r2SCAN+rVV10 run on LiIn4Cl5 [I4/m] finished: electron DOS mass mde = 0.29 m_e, conduction-band effective DOS at room temperature = 3.8e+18 cm⁻³, energy offset of the second conduction band from the first = 0.78 eV, effective mass (holes) = 1.7 m_e, m*_DOS,h = 4.2 m_e, effective density of states in the valence band at room temperature = 2.1e+20 cm⁻³
HSE06 run on BaRh2Se4 [Pmmn] finished: calculated bandgap = 1.65 eV
r2SCAN run on NaSiON [Pca21] finished: electron DOS mass mde = 0.46 m_e, conduction-band effective DOS at room temperature = 7.9e+18 cm⁻³, energy offset of the second conduction band from the first = 2.31 eV, effective mass (holes) = 3.6 m_e, m*_DOS,h = 3.3 m_e, effective density of states in the valence band at room temperature = 1.5e+20 cm⁻³
LDA run on CsScMnI6 [P312], -3% biaxial strain in the (0001) plane finished: largest local magnetic moment (spin contribution) = 4.494 μ_B
r2SCAN run on CoMnFeCrN4 [Pc] finished: density = 5.32 g/cm^3, energy above the convex hull of competing phases = 124 meV atom⁻¹, E_coh per atom = 4.71 eV/atom, DOS at the Fermi level = 0.31 per eV per atom
r2SCAN run on SrNi2Zn [R-3m] finished: formation energy = -0.17 eV/atom
r2SCAN+rVV10 run on amorphous Ta91Ti9 oxide (remark: a learned potential made the glass) finished: density = 7.265 g/cm^3, Young's modulus = 94.057 GPa, average number of nearest neighbors per cation = 5.622, average bond distance = 1.954 Å, formation energy = -3.047 eV/atom
r2SCAN run on SrCa3Cl8 [Pm-3m] finished: total magnetic moment per atom = 0.00 μ_B/atom
r2SCAN+rVV10 with HSE06 band edges run on Cu2MoSe4 [P-42m], magnesium atom occupying a copper lattice site, in the growth that favours it most (remark: further charges may be stable) finished: E_f(q = +1, EF = E_VBM) = 1.27 eV, E_f(q = -1, EF = E_VBM) = 3.52 eV
r2SCAN+rVV10 with HSE06 band edges run on Cd5Se4S [P3m1], selenium-site vacancy, site 1b at 1/3 2/3 0.82 (remark: further charges may be stable) finished: trap level Et − Ev (2+/0) = 0.73 eV, trap depth Ec − Et (2+/0) = 0.84 eV
r2SCAN run on Rb2KMg3H9 [R-3m] finished: hole eff. mass (ab plane) = 1.3 m_e, hole eff. mass (c direction) = 0.88 m_e
r2SCAN, against HSE06's band edges run on WN2 [P6_422], vanadium atom occupying a tungsten lattice site finished: donor depth below Ec = 1.12 eV, acceptor ionization energy ΔEA from the valence band edge = 0.46 eV, ionisation energy of the defect's deepest level with respect to the closer band edge = 0.46 eV
r2SCAN run on CoNiSi2 [P21], neutral Si vacancy finished: neutral vacancy formation energy E_f for the highest-electronegativity element = 0.28 eV, M_tot(with vacancy) − M_tot(pristine) = 0.00 μ_B
r2SCAN + spin-orbit coupling run on Ca2AlF7 [Pnma], holes (remark: The holes are so heavy that they may hop rather than move in bands, which the calculation assumes) finished: S at carrier concentration 1e+18 cm⁻³ and T = 900 K = 873 μV/K, S at carrier concentration 1e+19 cm⁻³ and T = 900 K = 675 μV/K, S at carrier concentration 1e+20 cm⁻³ and T = 900 K = 476 μV/K, S at carrier concentration 1e+21 cm⁻³ and T = 900 K = 278 μV/K
r2SCAN run on V4FeRh [P4/mmm] finished: total magnetic moment per atom = 0.19 μ_B/atom
optB88-vdW run on TaPtSe2Te2 [Pm], sheet, 2 layers finished: calculated bandgap = 0.00 eV
r2SCAN run on SrNH [Pnma] finished: distance to the convex hull = 0.0 meV atom⁻¹, E_coh per atom = 3.79 eV/atom, density = 4.10 g/cm^3
r2SCAN with HSE06 band edges run on Ca2ZnN2 [I4/mmm], antisite nitrogen on the zinc sublattice, in the growth that favours it most (remark: further charges may be stable) finished: E_f(q = +3, EF = E_VBM) = 0.46 eV, E_f(q = +2, EF = E_VBM) = 0.88 eV, E_f(q = +1, EF = E_VBM) = 1.16 eV
r2SCAN run on Ba6Os2ON6 [R-3] finished: unsigned quadrupole coupling constant (QCC) of O = 0.212 MHz, max. NQR freq. (O) = 0.063 MHz, principal EFG component Vzz at the N site = 3.84 ×10²¹ V/m², η of the EFG at N = 0.39, unsigned quadrupole coupling constant (QCC) of N = 1.90 MHz, max. NQR freq. (N) = 1.61 MHz
HSE06 run on Fe6O7F5 [C2] finished: calculated bandgap = 1.81 eV
r2SCAN+rVV10 run on RbTeS3 [P-1] finished: V/N = 29.2 A^3/atom
PBEsol run on Eu2Zn4SiGe3 [Amm2] finished: density of states within about 0.4 eV of the Fermi energy = 0.785 states/eV per atom, near-EF spin polarization = 60.83 %, highest Γ-point phonon frequency of the simulation cell = 349.7 cm⁻¹, largest local magnetic moment (spin contribution) = 6.796 μ_B
LDA run on CoCO3 [R-3c] finished: a = 4.528 Å, c lattice constant = 14.204 Å [measured: a = 4.658, c = 14.958 Å (calcite type (cobalticalcite), 299 K, X-ray diffraction)]
PBEsol run on MnFeCo3Ni3 [P4mm] finished: density of states within about 0.2 eV of the Fermi energy = 1.223 states/eV per atom, near-EF spin polarization = -2.05 %, largest local magnetic moment (spin contribution) = 2.644 μ_B
r2SCAN+rVV10 with HSE06 band edges run on Pd(001) in contact with CaTiO3(001) finished: Schottky barrier to the conduction band = 0.76 eV
r2SCAN run on HfZrRh2 [Amm2] finished: bare plasma frequency ωpl = 4.19 eV, rms band velocity at the Fermi level = 4.35 ×10⁵ m/s, ρλ = 12.9 ×10⁻¹⁶ Ω m², smallest intraband plasma frequency = 3.31 eV, Drude plasma energy (maximum over directions) = 4.98 eV, best-axis ρλ = 9.28 ×10⁻¹⁶ Ω m²
r2SCAN and HSE06 run on InB4O7 [Pmn2_1] (remark: signs depend on the cell's orientation) finished: piezoelectric polarisation per unit strain, e15 = 0.67 C m⁻², piezoelectric polarisation per unit strain, e24 = 1.75 C m⁻², piezoelectric polarisation per unit strain, e31 = 0.86 C m⁻², piezoelectric polarisation per unit strain, e32 = 1.22 C m⁻², piezoelectric polarisation per unit strain, e33 = 0.48 C m⁻²
r2SCAN+rVV10 run on Rb3Na3MgI8 [R-3m] finished: V/N = 41.1 A^3/atom
r2SCAN run on amorphous Fe70B20Co10 (remark: a learned potential made the glass) finished: harmonic specific heat at 100 K = 0.228 J/(g K), harmonic specific heat at 150 K = 0.330 J/(g K), harmonic specific heat at 200 K = 0.391 J/(g K), harmonic specific heat at 250 K = 0.430 J/(g K), harmonic specific heat at room temperature = 0.455 J/(g K), harmonic specific heat at 400 K = 0.484 J/(g K)
r2SCAN + spin-orbit coupling run on La4PdO7 [C2/m], electrons (remark: The undoped crystal's own electrons and holes change the coefficient by 10 μV/K or more up to 10¹⁸ per cm³ at 600 K and up to 10¹⁹ at 900 K, and the second set's often at heavier doping and lower temperature too. Those values hang on the gap, and on giving electrons and holes the same relaxation time. r2SCAN usually makes a gap too narrow. HSE06 gives these bands a gap of 2.17 eV) finished: max. power factor/τ (T = 300 K) = 13 ×10¹⁰ W/(m K² s), max. power factor/τ (T = 600 K) = 29 ×10¹⁰ W/(m K² s), max. power factor/τ (T = 900 K) = 42 ×10¹⁰ W/(m K² s)
r2SCAN+rVV10 run on Gd(SH)2Cl [P21/m] finished: total magnetic moment per atom = 1.17 μ_B/atom
r2SCAN+rVV10 run on Y2CuSb4 [P-4m2] finished: density of states at the Fermi level = 0.31 per eV per atom